Simulation summary

When orthorhombic CeMnO3 (Pnma, no. 62) is calculated with r²SCAN+U, the magnetic moment per formula unit is 5.0 μB.
When orthorhombic LiBr·H2O (Cmcm, no. 63) is calculated with DFT-r2SCAN, the net magnetic moment is 0.00 μB per formula unit.
When Sr2MnPbTe4 (P2/m) is calculated with DFT-HSE06 (remark: another spin order may be lower), the total magnetic moment per formula unit is 5.00 μB.
When trigonal ZrVS2Se2 (P-3m1, no. 164) is calculated with rev-vdW-DF2 (remark: another spin order may be lower), the magnetic moment is 0.98 μB/formula unit.
We ran SCAN on trigonal Ni2Co3Ge (P-3m1, no. 164) (remark: another spin order may be lower) and found that its magnetic moment is 6.22 μB per formula unit.
We ran r²SCANh on MgPdTeO6 (P312) and found that its total spin moment is 0.00 μB/formula unit.
We ran DFT-r2SCAN on orthorhombic RaRu2Ge2 (Fddd, no. 70) and found that its net magnetisation is 0.00 μB per formula unit.
When NpFe2 (Fd-3m) is calculated with DFT (LDA), the total spin moment per formula unit is 0.65 μB.
When R-phase BiFeO3 is calculated with PBEsol+U, the total magnetic moment is 0.00 μB/formula unit.
When cubic ZrCoRuIn (F-43m, no. 216) is calculated with r²SCAN+rVV10, the magnetic moment per formula unit is 0.00 μB.
When monoclinic Gd5As2O10Br (C2/m, no. 12) is calculated with DFT-r2SCAN, the magnetic moment is 0.00 μB/formula unit.
When CaIn3Se4 (Pm-3m) is calculated with r²SCAN+rVV10, the magnetic moment is 0.00 μB/formula unit.
We ran DFT-r2SCAN on rhombohedral KNi3HgS2 (R-3m, no. 166) (remark: the magnetic order is undecided) and found that its total magnetic moment is 0.00 μB/formula unit.
We ran DFT-r2SCAN on Y3Cu4Al2 (Amm2) and found that its net magnetisation is 0.00 μB per formula unit.
When tetragonal K3NiO2 (P4_2/mnm, no. 136) is calculated with rSCAN, the net magnetic moment is 1.00 μB/formula unit.
We ran DFT-r2SCAN on orthorhombic MgTa2S4 (Pmma, no. 51) and found that its net magnetisation per formula unit is 0.00 μB.